[PBEsol, Reuss's bound at 300 K] InHo₂Li (Fm3̄m): Reuss bulk modulus at 300 K by PBEsol = 52 GPa
[PBEsol, Reuss's bound at 300 K] Mg3ZrHg5 (I4mm): Reuss bulk modulus at 300 K by PBEsol = 61.2 GPa
[PBEsol, Reuss's bound at 300 K] NiSi2P3 (Imm2): Reuss bulk modulus at 300 K by PBEsol = 111.4 GPa